First-principles data

Formula & Space group & Functional & Result \\
\hline
C$_{15}$H$_{18}$N$_2$O$_4$ & No. 2 & r2SCAN+rVV10 shifted to the HSE06 gap & refractive index for 589 nm light polarised at an angle of 24° to the b-axis 1.52; refractive index at 589 nm for light polarized at 31° to a 1.85; principal refractive index at 589 nm (axis inclined 45° to c) 2.70 \\
UHBr$_2$ & No. 160 & r2SCAN+rVV10 shifted to the HSE06 gap & RI at 589 nm (polarization ⊥ c) 2.50; refractive index n in the crystallographic c direction at λ = 589 nm 2.16 \\
RbPb$_2$F$_5$ & No. 71 & r2SCAN shifted to the HSE06 gap & index of refraction along a at a wavelength of 589 nm 1.78; refractive index n$_b$ at 589 nm 1.75; refractive index n in the crystallographic c direction at λ = 589 nm 1.76 \\
Cs$_2$CdNp$_2$Se$_6$ & No. 12 & r2SCAN+rVV10 shifted to the HSE06 gap & index of refraction at 589 nm for light polarized perpendicular to the ab-plane 2.27; refractive index n$_b$ at 589 nm 2.58; index of refraction along a at a wavelength of 589 nm 2.67 \\